r²SCAN with HSE06 band edges run on ZnMo2O7 (P21), Al on Zn's site (remark: further charges may be stable) finished: emission FWHM at 300 K for hole capture in charge state 0 = 0.67 eV
r²SCAN with HSE06 band edges run on Ca6SnO8 (No. 225), Sn on the Ca site (SnCa) (remark: further charges may be stable) finished: emission FWHM at 300 K for hole capture in charge state 0 = 0.66 eV